DFT results

Calculations on BeCsH3 [Immm] with r2SCAN+rVV10 yield a mass density of 2.58 g/cm^3 and a cohesion energy of 2.68 eV atom⁻¹.
With GGA-PBE, we obtain for RhThAs [P6_3mc] a mass density of 10.80 g/cm^3, an energy relative to competing phases of -125 meV/atom, a cohesion energy of 6.18 eV atom⁻¹ and a DOS at EF of 0.17 per eV per atom.
Calculations on MnK2I6 [P2_1/c] with GGA-PBE yield a mass density of 4.05 g/cm^3, an energy relative to competing phases of 13 meV/atom and a cohesion energy of 2.31 eV atom⁻¹.
With r²SCAN, we obtain for Zr5AsP [Cc] a mass density of 6.59 g/cm^3, an energy relative to competing phases of 96 meV/atom, a cohesion energy of 5.85 eV atom⁻¹ and a DOS at EF of 0.58 per eV per atom.
Calculations on TcW4Ti2 [I4/mmm] with r²SCAN yield a mass density of 14.16 g/cm^3, an energy relative to competing phases of 35 meV/atom, a cohesion energy of 6.97 eV atom⁻¹ and a DOS at EF of 0.54 per eV per atom.
With r²SCAN, we obtain for cobalt(IV) oxide [Pbcn] a mass density of 6.01 g/cm^3, an energy relative to competing phases of 19 meV/atom, a cohesion energy of 4.57 eV atom⁻¹ and a DOS at EF of 0.18 per eV per atom.
With r2SCAN+rVV10, we obtain for TiLi2Cl6 [R-3] a mass density of 2.42 g/cm^3, an energy relative to competing phases of -5 meV/atom and a cohesion energy of 3.78 eV atom⁻¹.
With r²SCAN, we obtain for MoSi2-type Al2Os a mass density of 9.79 g/cm^3, an energy relative to competing phases of -87 meV/atom and a cohesion energy of 5.73 eV atom⁻¹.
Calculations on CrCa3N3H [P6_3/m] with GGA-PBE yield a mass density of 3.12 g/cm^3, an energy relative to competing phases of -4 meV/atom and a cohesion energy of 4.40 eV atom⁻¹.
Calculations on NbZrSi [P4/nmm] with r²SCAN yield a mass density of 6.46 g/cm^3, an energy relative to competing phases of 13 meV/atom, a cohesion energy of 6.39 eV atom⁻¹ and a DOS at EF of 0.41 per eV per atom.
Calculations on BeSiO3 [Ibca] with r²SCAN yield a mass density of 2.64 g/cm^3 and a cohesion energy of 6.37 eV atom⁻¹.
Calculations on NbTiCoO6 [R3] (ISPIN = 1) with r2SCAN+U yield a mass density of 4.92 g/cm^3.
Calculations on MoVCl6 [P-62m] with r2SCAN+U+rVV10 yield a mass density of 3.02 g/cm^3 and an energy relative to competing phases of 45 meV/atom.
With r²SCAN, we obtain for Ag2CuF6 [P21/c] a mass density of 5.49 g/cm^3 and a cohesion energy of 3.14 eV atom⁻¹.
With r2SCAN+U, we obtain for A-site-ordered perovskite Al4Mn3YO12 a mass density of 4.98 g/cm^3 and an energy relative to competing phases of -5 meV/atom.
Calculations on WVLi2O6 [P1] with r²SCAN yield a mass density of 5.79 g/cm^3, an energy relative to competing phases of 29 meV/atom and a cohesion energy of 5.74 eV atom⁻¹.
Calculations on MnZr3N4 [Pm-3m] with r²SCAN yield a mass density of 6.79 g/cm^3, a cohesion energy of 6.56 eV atom⁻¹ and a DOS at EF of 0.161 per eV per atom.
Calculations on PbSr [P4/mmm] with r²SCAN yield a mass density of 7.240 g/cm^3, an avg. NN distance rNN of 3.577 angstrom, a mean interatomic distance between strontium and its 12 nearest neighbouring atoms of 3.637 angstrom and a mean interatomic distance between lead and its 12 nearest neighbouring atoms of 3.637 angstrom.
Calculations on VMo4AlC4 [R3m] (no spin) with r²SCAN yield a mass density of 7.60 g/cm^3, a cohesion energy of 6.36 eV atom⁻¹ and a DOS at EF of 0.40 per eV per atom.
Calculations on Mn2NiF6 [P4_2/mnm] with r2SCAN+U yield a mass density of 4.17 g/cm^3 and an energy relative to competing phases of 3 meV/atom.
With r²SCAN, we obtain for Ni5Ce [P6/mmm] a mass density of 8.96 g/cm^3, an energy relative to competing phases of -49 meV/atom, a cohesion energy of 4.84 eV atom⁻¹ and a DOS at EF of 0.83 per eV per atom. When Ni5Ce (P6/mmm) is measured, the density is 8.75 g/cm³ (CaCu5 type, X-ray density from lattice constants).
With r²SCAN, we obtain for TiK6Te4 [P6_3mc] a mass density of 2.95 g/cm^3, an energy relative to competing phases of 22 meV/atom and a cohesion energy of 2.86 eV atom⁻¹.
Calculations on Mn2GeO6 [P-31m] with r²SCAN yield a mass density of 5.71 g/cm^3, an energy relative to competing phases of 74 meV/atom and a cohesion energy of 4.91 eV atom⁻¹.
With r²SCAN, we obtain for Ni3Zr3Sb4 [I-43d] a mass density of 8.28 g/cm^3 and a cohesion energy of 4.84 eV atom⁻¹.